First-principles data

CsLa5Ni12Ge12 (space group P2/c, no. 13)
functional: r2SCAN meta-GGA
magnetic moment: 0.00 μB per formula unit

TaRuCoNi (space group Pmmm, no. 47)
functional: HSE06 hybrid DFT
magnetic moment per formula unit: 1.61 μB